First-principles data

Formula, Space group, Case, Method, Remark, Result
Na2ScBiS4, "P2/m, monoclinic", -, MACE-MPA-0 (machine-learned potential), without LO-TO splitting, ω_max(Γ) 277 cm-1
Sc4CdCu2Zn, "R-3m, rhombohedral", -1.5% biaxial strain in the (0001) plane, DFT-r2SCAN, -, atomic volume 18.2 Å³/atom
KThPt2Sb2, "P-3m1, trigonal", -, r²SCAN+rVV10, -, electric field gradient V_zz at Sb -15.3 ×10²¹ V/m²; Sb quadrupolar asymmetry parameter η_Q 0.00; size of the Sb NMR quadrupolar coupling C_Q 201 MHz; highest NQR transition frequency for Sb 60.2 MHz
InGa7N8, Cm, "Si on Ga's site, site 4b at 0.25 0.25 0.5", DD-RSH-CAM, further charges may be stable, transition level ε(+1/0) measured from the VBM 3.04 eV; transition level ε(+1/0) measured down from the CBM 0.02 eV